First-principles data

DFT-r2SCAN predicts that Zn2Co4Fe2C [I4/mmm, no. 139] has an imaginary dielectric function ε2 (interband only) at 3 eV of 13 and an imaginary dielectric function ε2 (interband only) at 5 eV of 7.7. r2SCAN+rVV10 predicts that NdTeCl [P4/nmm, no. 129] (at 600 K) has a heat-carrier mean free path (median) of 5.9 nm, a median velocity of the phonons responsible for heat conduction of 2.3 km/s and a median phonon scattering time for heat-carrying modes of 3.1 ps. MACE-MPA-0+D3(BJ) (machine-learned potential) predicts that Ga2ZnSiP4 [I-42m, no. 121] has a cell volume per atom of 19.6 Å³/atom. DFT-r2SCAN predicts that Pb2SiO5 [C2/c] has an enthalpy of formation of -1.80 eV atom⁻¹.